First-principles data

[rev-vdW-DF2] KEuSiS4 in P21: unit cell volume = 347.6 Å³, number of formula units Z = 2